DFT results

GaAlNAs in P-4m2; DFT (PBEsol); unit-cell volume 127.8 Å³; number of atoms in the cell 8
palladium tin sulfide (Pd2SnS12) in P-1; r²SCAN+rVV10; unit-cell volume (30 atoms) 694.8 Å³
intermetallic K2Ga3 in I4/mmm; r2SCAN meta-GGA; unit-cell volume 545.0 Å³; number of formula units Z 4
zirconium rhodium antimonide (ZrRhSb) in F-43m; r2SCAN meta-GGA; unit-cell volume (12 atoms) 249.8 Å³
aluminum indium gallium arsenide (AlInGa2As4) in P-42m; PET-MAD-S 1.6 (machine-learned potential); unit-cell volume 193.4 Å³; number of atoms in the cell 8; volume per atom 24.17 Å³
Hg3SbAs2P3 in Cm; r²SCAN+D3(BJ); unit-cell volume (Z = 2) 466.2 Å³
Ag2CdGeSe4 in C2; DFT (PBEsol); unit-cell volume 411.3 Å³; number of formula units Z 2
Cs2GeBr4 in I4/mmm; HSEsol; unit-cell volume (14 atoms) 527.1 Å³
LaY3Sb2Se2 in Pm; vdW-DF-cx; unit-cell volume (8 atoms) 219.1 Å³
BePbAs2 in R3m; DFT-LDA; unit-cell volume (hexagonal axes, Z = 3) 273.5 Å³; volume per atom 22.80 Å³
Ti2PSe2 in C2/m; HSE06+D3(BJ); unit-cell volume 176.0 Å³; number of formula units Z 2
bismuth niobium oxide (Bi2NbO5) in Immm; r²SCAN+rVV10; unit-cell volume (16 atoms) 223.2 Å³
Ag5PS4Cl2 in Amm2; r²SCAN+rVV10; unit-cell volume 505.0 Å³; number of atoms in the cell 24
lithium calcium nitride (LiCaN) in Pnma; r2SCAN meta-GGA; unit-cell volume (12 atoms) 169.2 Å³; volume per atom 14.10 Å³
ZrNb2C3 in P-3m1; PET-MAD-S 1.6 (machine-learned potential); unit-cell volume (6 atoms) 70.79 Å³; volume per atom 11.80 Å³
Cu3I2Cl in Pnnm; r²SCAN+rVV10; unit-cell volume 557.8 Å³; number of formula units Z 4; volume per atom 23.24 Å³